Within r2SCAN, FeHf<sub>4</sub>Ni in I422, tetragonal is found to have a mean Bader charge (Hf) of 0.89 e, a mean Bader charge (Fe) of -1.73 e and a mean Bader charge (Ni) of -1.83 e.

C<sub>14</sub>H<sub>12</sub>ClNO<sub>3</sub> in P-1, triclinic was studied in r2SCAN+rVV10, where its mean Bader charge (C) equals 0.27 e, its mean Bader charge (H) equals 0.12 e, its mean Bader charge (O) equals -1.20 e, its mean Bader charge (N) equals -1.36 e and its mean Bader charge (Cl) equals -0.25 e.

Within r2SCAN+U, Cl<sub>6</sub>CoNaSc in P-31c, trigonal is found to have a mean Bader charge (Na) of 0.90 e, a mean Bader charge (Co) of 1.29 e, a mean Bader charge (Sc) of 2.03 e and a mean Bader charge (Cl) of -0.70 e.

Within r2SCAN, Ce<sub>2</sub>Ni<sub>7</sub>P<sub>4</sub> in Pmn2<sub>1</sub>, orthorhombic is found to have a mean Bader charge (Ce) of 1.54 e, a mean Bader charge (Ni) of -0.01 e and a mean Bader charge (P) of -0.75 e.

Within r2SCAN+rVV10, Bi<sub>2</sub>In<sub>2</sub>Te<sub>5</sub> in P-3m1, trigonal is found to have a mean Bader charge (Bi) of 0.64 e, a mean Bader charge (In) of 0.69 e and a mean Bader charge (Te) of -0.53 e.

In<sub>2</sub>MgS<sub>4</sub> in I-42m, tetragonal was studied in r2SCAN+rVV10, where its mean Bader charge (Mg) equals 1.67 e, its mean Bader charge (In) equals 1.33 e and its mean Bader charge (S) equals -1.08 e.

C<sub>2</sub>H<sub>7</sub>B<sub>7</sub>ClIP<sub>2</sub> in P2<sub>1</sub>/c, monoclinic was studied in r2SCAN+rVV10, where its mean Bader charge (C) equals -1.80 e, its mean Bader charge (H) equals -0.39 e, its mean Bader charge (B) equals 0.91 e, its mean Bader charge (P) equals 0.49 e, its mean Bader charge (I) equals -0.33 e and its mean Bader charge (Cl) equals -0.73 e.

Within r2SCAN, AgLaOSe in P4/nmm, tetragonal is found to have a mean Bader charge (Ag) of 0.25 e, a mean Bader charge (La) of 2.06 e, a mean Bader charge (O) of -1.35 e and a mean Bader charge (Se) of -0.96 e.

Al<sub>15</sub>Pt<sub>6</sub>Sc<sub>2</sub> in Cmcm, orthorhombic was studied in r2SCAN, where its mean Bader charge (Sc) equals 1.51 e, its mean Bader charge (Pt) equals -4.61 e and its mean Bader charge (Al) equals 1.64 e.

Sc6Rh5Sn in Immm was studied in r2SCAN, where its mean Bader charge (Sc) equals 1.56 e, its mean Bader charge (Rh) equals -1.66 e and its mean Bader charge (Sn) equals -1.07 e.

In<sub>2</sub>O<sub>5</sub>Zn<sub>2</sub> in P6<sub>3</sub>/mmc, hexagonal was studied in r2SCAN, where its mean Bader charge (Zn) equals 1.29 e, its mean Bader charge (In) equals 1.94 e and its mean Bader charge (O) equals -1.29 e.

Ta2Pd3Pt4 in C2/m was studied in r2SCAN, where its mean Bader charge (Ta) equals 1.76 e, its mean Bader charge (Pd) equals -0.29 e and its mean Bader charge (Pt) equals -0.66 e.

Ag8TeSe2 in Cm was studied in r2SCAN, where its mean Bader charge (Ag) equals 0.19 e, its mean Bader charge (Te) equals -0.30 e and its mean Bader charge (Se) equals -0.61 e.

Within r2SCAN+rVV10, C13H15ClN2O4 in P-1 is found to have a mean Bader charge (C) of 0.39 e, a mean Bader charge (H) of 0.09 e, a mean Bader charge (O) of -1.18 e, a mean Bader charge (N) of -0.70 e and a mean Bader charge (Cl) of -0.30 e.

Within r2SCAN, Au<sub>3</sub>In<sub>2</sub>Pd<sub>2</sub> in C2/m, monoclinic is found to have a mean Bader charge (Pd) of -0.26 e, a mean Bader charge (Au) of -0.38 e and a mean Bader charge (In) of 0.83 e.

Ge<sub>2</sub>MgPt<sub>4</sub> in P4<sub>2</sub>/mnm, tetragonal was studied in r2SCAN, where its mean Bader charge (Mg) equals 1.68 e, its mean Bader charge (Pt) equals -0.71 e and its mean Bader charge (Ge) equals 0.58 e.

Within r2SCAN, S<sub>5</sub>Sc<sub>7</sub>Sn in Cmcm, orthorhombic is found to have a mean Bader charge (Sc) of 1.47 e, a mean Bader charge (Sn) of -2.04 e and a mean Bader charge (S) of -1.66 e.

GaS<sub>4</sub>Se<sub>4</sub>Ti<sub>4</sub> in F-43m, cubic was studied in r2SCAN, where its mean Bader charge (Ga) equals 1.10 e, its mean Bader charge (Ti) equals 1.71 e, its mean Bader charge (Se) equals -0.94 e and its mean Bader charge (S) equals -1.05 e.

CCo<sub>3</sub>Mn in Pm-3m, cubic was studied in r2SCAN, where its mean Bader charge (Mn) equals 0.68 e, its mean Bader charge (Co) equals 0.18 e and its mean Bader charge (C) equals -1.21 e.

AuRh<sub>2</sub>Sn<sub>2</sub> in P4/mbm, tetragonal was studied in r2SCAN, where its mean Bader charge (Rh) equals -0.61 e, its mean Bader charge (Au) equals -0.34 e and its mean Bader charge (Sn) equals 0.78 e.

tau-boride B<sub>6</sub>Co<sub>21</sub>Ta<sub>2</sub> was studied in r2SCAN, where its mean Bader charge (Ta) equals 1.39 e, its mean Bader charge (Co) equals 0.00 e and its mean Bader charge (B) equals -0.47 e.

MgPt<sub>6</sub>Rh in P4/mmm, tetragonal was studied in r2SCAN, where its mean Bader charge (Mg) equals 1.66 e, its mean Bader charge (Rh) equals 0.32 e and its mean Bader charge (Pt) equals -0.33 e.

Y5Rh2Cu in I4/mcm was studied in r2SCAN, where its mean Bader charge (Y) equals 1.35 e, its mean Bader charge (Rh) equals -2.32 e and its mean Bader charge (Cu) equals -2.12 e.

Ag<sub>4</sub>CaF<sub>6</sub> in P1, triclinic was studied in r2SCAN, where its mean Bader charge (Ag) equals 0.73 e, its mean Bader charge (Ca) equals 1.68 e and its mean Bader charge (F) equals -0.77 e.

AlMo<sub>14</sub>W in P4/mmm, tetragonal was studied in r2SCAN, where its mean Bader charge (W) equals -0.17 e, its mean Bader charge (Mo) equals -0.06 e and its mean Bader charge (Al) equals 1.02 e.

AsFeO<sub>5</sub>Zn in P2<sub>1</sub>2<sub>1</sub>2<sub>1</sub>, orthorhombic was studied in r2SCAN+U, where its mean Bader charge (Zn) equals 1.38 e, its mean Bader charge (Fe) equals 1.96 e, its mean Bader charge (As) equals 2.84 e and its mean Bader charge (O) equals -1.23 e.

Within r2SCAN, chalcopyrite CdSiAs2 in I-42d is found to have a mean Bader charge (Cd) of 0.58 e, a mean Bader charge (Si) of 1.33 e and a mean Bader charge (As) of -0.96 e.

Within r2SCAN, HfN<sub>6</sub>Sc<sub>5</sub> in C2/m, monoclinic is found to have a mean Bader charge (Sc) of 1.84 e, a mean Bader charge (Hf) of 2.28 e and a mean Bader charge (N) of -1.91 e.

GaIrMnPt in I-4m2, tetragonal was studied in r2SCAN, where its mean Bader charge (Mn) equals 0.99 e, its mean Bader charge (Ir) equals -0.87 e, its mean Bader charge (Pt) equals -0.88 e and its mean Bader charge (Ga) equals 0.76 e.

ordered Hf<sub>0.25</sub>Zr<sub>0.75</sub>Si in Pm, monoclinic was studied in r2SCAN, where its mean Bader charge (Hf) equals 1.36 e, its mean Bader charge (Zr) equals 1.34 e and its mean Bader charge (Si) equals -1.35 e.

Within r2SCAN, CsTlSO4 in Cmcm is found to have a mean Bader charge (Cs) of 0.89 e, a mean Bader charge (Tl) of 0.86 e, a mean Bader charge (S) of 4.02 e and a mean Bader charge (O) of -1.44 e.

C7H11Cl3O in P-1 was studied in r2SCAN+rVV10, where its mean Bader charge (C) equals 0.19 e, its mean Bader charge (H) equals 0.04 e, its mean Bader charge (O) equals -1.21 e and its mean Bader charge (Cl) equals -0.19 e.